We ran r2SCAN+rVV10 on C<sub>10</sub>H<sub>24</sub>Br<sub>2</sub>GeP<sub>2</sub> (No. 15) and found that its electron effective mass is 4.10 electron masses. We ran r²SCAN on MoSnIn<sub>2</sub>O<sub>8</sub> (No. 65) and found that its elastic constant (C44) is 59.4 GPa, its elastic constant (C55) is 102 GPa and its elastic constant (C66) is 28.4 GPa. We ran r²SCAN on NpRh2Ge2 (I4/mmm) and found that its electrons per atom (filled shells, Np 6d) is 2.3, its band centre from the Fermi level (filled shells, Np 6d) is -3.22 eV, its electrons per atom (filled shells, Np 5f) is 4.1, its band centre from the Fermi level (filled shells, Np 5f) is -0.95 eV, its electrons per atom (filled shells, Rh 4d) is 8.3 and its band centre from the Fermi level (filled shells, Rh 4d) is -3.10 eV. We ran r²SCAN on Ca3Ag2In4 (C2/m) and found that its calculated band gap is 0.0 eV. When Zr<sub>2</sub>AsTe (No. 194) is calculated with r²SCAN (remark: metallic, and in good metals electrons carry most of the heat), the bulk over shear modulus is 1.93, the longitudinal sound speed is 4.94 km/s, the transverse sound speed is 2.74 km/s, the mean sound speed is 3.05 km/s, the Debye temperature is 320 K and the minimum lattice thermal conductivity is 0.72 W/(m K). When Hg2SnSiAs4 (I-4) (at 300 K) is calculated with r2SCAN+rVV10, the frequency below which heat is carried (50%) is 32 cm-1 and the frequency below which heat is carried (90%) is 91 cm-1. When TlHg<sub>2</sub>Ba (No. 225) (non-spin-polarized) is calculated with r²SCAN, the volume is 30 Å³ per atom. When HgInTeI (P3m1) is calculated with r2SCAN+rVV10, the energy above hull is 23 meV/atom, the cohesive energy is 2.21 eV/atom, the density is 6.49 g/cm³ and the formation energy with spin-orbit coupling is -0.371 eV/atom. When tetragonal lithium indium oxide is calculated with r²SCAN (remark: without LO-TO splitting), the highest zone-center phonon is 562 cm⁻¹. When PtTi<sub>6</sub>C<sub>4</sub> (No. 63) is calculated with r²SCAN, the mean interband ε2 from 800 to 2500 nm is 39. We ran r2SCAN+rVV10 on ZnSr<sub>2</sub>O<sub>2</sub>Br<sub>2</sub> (No. 139) and found that its nearest neighbours (Zn–O) is 2.04 Å, its nearest neighbours (Sr–O) is 2.60 Å and its nearest neighbours (Zn–Br) is 2.93 Å. We ran r²SCAN on Ba2Cu2PaS5 (C2/m) and found that its nearest neighbours (Cu–S) is 2.30 Å, its nearest neighbours (Pa–S) is 2.69 Å and its nearest neighbours (Ba–S) is 3.08 Å. We ran r2SCAN+rVV10 on silver thiophosphate (Ag<sub>3</sub>PS<sub>4</sub>) (No. 31) and found that its magnetic moment is 0.0 μB per atom. We ran r²SCAN on AlMgBO<sub>4</sub> (No. 62) and found that its quadrupole coupling size (Al) is 7.75 MHz, its highest NQR line (Al) is 2.15 MHz, its field gradient Vzz (B) is 0.87 ×10²¹ V/m², its field gradient's asymmetry (B) is 0.30, its quadrupole coupling size (B) is 0.854 MHz and its highest NQR line (B) is 0.433 MHz. We ran r2SCAN+rVV10 on Sn<sub>2</sub>SiF<sub>8</sub> (No. 12) and found that its hole density of states mass is 9.5 m_e, its effective density of valence states at 300 K is 7.3e+20 per cm³ and its distance to the next valence band is 0.31 eV. We ran PBEsol on BiAg<sub>5</sub>O<sub>5</sub> (No. 12) and found that its volume is 14 Å³ per atom.